Calculated properties

When triclinic KSn2VCl8 [P-1, triclinic] is calculated with r²SCAN+U+rVV10, the Nv at 300 K is 1.2e+20 cm^-3, the energy offset ΔE to the next same-spin valence band is 0.22 eV and the energy spacing ΔE between the α- and β-spin valence-band tops is 0.30 eV.